r²SCAN predicts that B5N3PAs [Imm2] (+4.5% biaxial strain in the (100) plane) has an energy relative to the unstrained cell of 59.37 meV/atom and a mean in-plane stress, positive in tension of 23.60 GPa.
MACE-MPA-0 (machine-learned potential) predicts that antiperovskite Sc3InN (+1% uniaxial strain along [001]) has an energy relative to the unstrained cell of 0.802 meV/atom and a uniaxial stress, positive in tension of 1.429 GPa.
PBEsol predicts that V2MoO8 [Cmm2] (+2% biaxial strain in the (001) plane) has an energy relative to the unstrained cell of 11.00 meV/atom and a mean in-plane stress, positive in tension of 6.943 GPa.
r²SCAN predicts that YScInN3 [P3m1] (-2% biaxial strain in the (0001) plane) has an energy relative to the unstrained cell of 14.61 meV/atom and a mean in-plane stress, positive in tension of -9.092 GPa.
MACE-MPA-0 (machine-learned potential) gives Ti4Fe [I4/m] (+1.6% biaxial strain in the (001) plane, other dimensions held) an energy relative to the unstrained cell of 7.129 meV/atom and a mean in-plane stress, positive in tension of 4.507 GPa.
r²SCAN+rVV10 predicts that HfTi4S10 [C2/m] (-1.6% biaxial strain in the (001) plane) has an energy relative to the unstrained cell of 3.701 meV/atom and a mean in-plane stress, positive in tension of -1.877 GPa.
r²SCAN predicts that Ge5SSe2Te2 [R3m] (+2% biaxial strain in the (0001) plane, other dimensions held) has an energy relative to the unstrained cell of 7.242 meV/atom and a mean in-plane stress, positive in tension of 2.242 GPa.
r²SCAN gives Mg2TiSiN4 [Pmn21] (+0.5% biaxial strain in the (001) plane) an energy relative to the unstrained cell of 0.468 meV/atom and a mean in-plane stress, positive in tension of 1.469 GPa.
PET-OMat-S+D3(BJ) (machine-learned potential) predicts that zirconium molybdate [C2/m] (+1.12% shear strain between [100] and [010]) has an energy relative to the unstrained cell of 0.263 meV/atom and a shear stress of 0.496 GPa.
r²SCAN predicts that InGaAl3Sb5 [R3m] (+3% biaxial strain in the (0001) plane, other dimensions held) has an energy relative to the unstrained cell of 20.61 meV/atom and a mean in-plane stress, positive in tension of 3.375 GPa.
CHGNet 0.3.0 (machine-learned potential) predicts that Ge3Si3C2 [Pmm2] (-1.2% uniaxial strain along [001]) (remark: doubtful: it relaxed to a cell whose proportions differ from the given one's by over 8%) has an energy relative to the unstrained cell of 0.552 meV/atom and a uniaxial stress, positive in tension of -1.001 GPa.
r²SCAN+D3(BJ)-ATM predicts that MgY2F8 [C2/m] (+3% uniaxial strain along [010], other dimensions held) has an energy relative to the unstrained cell of 7.695 meV/atom and a uniaxial stress, positive in tension of 6.178 GPa.